We ran r2SCAN+rVV10 on trigonal TiMo2Se2S4 [No. 156] and found that its energy above the hull (EAH) is 106 meV/atom, its cohesive energy is 4.84 eV/atom, its electronic density of states at the Fermi level N(EF) is 0.05 per eV per atom, its γ_band is 0.99 mJ/(mol K²) and its density is 4.89 g/cm3.